compound, space group, functional, result, measured
Na2CaCeTe4, P2/m, r2SCAN+rVV10, energy above the hull (EAH) 33 meV/atom; crystal binding energy relative to isolated atoms 3.80 eV atom⁻¹; theoretical density 4.77 g/cm³; formation energy per atom including spin-orbit coupling -1.447 eV atom⁻¹, -
SrI2·H2O, Pnma, DFT-r2SCAN, energy above the hull (EAH) 0.0 meV/atom; crystal binding energy relative to isolated atoms 3.51 eV atom⁻¹; theoretical density 4.18 g/cm³; formation energy per atom including spin-orbit coupling -1.531 eV atom⁻¹, "formation enthalpy -212.2 kcal/mol for SrI2(H2O)1 (single crystal, 298 K)"
Cs2KGa3F12, "R-3m, No. 166", DFT-r2SCAN, energy above the hull (EAH) 0.0 meV/atom; crystal binding energy relative to isolated atoms 4.22 eV atom⁻¹; theoretical density 4.23 g/cm³, -
C9H16B10O, "P-1, No. 2", r2SCAN+rVV10, energy above the hull (EAH) 160 meV/atom; crystal binding energy relative to isolated atoms 4.94 eV atom⁻¹; theoretical density 1.29 g/cm³, -